tetragonal Ti2Ir2Au (P4/mbm), Ir(i)[0], 30-site supercell
functional: r²SCAN
maximum host-atom displacement: 1.743 angstrom

trigonal KAgZrF6 (P312), He(i)[0], 27-site supercell
functional: HSE
maximum host-atom displacement: 0.151 angstrom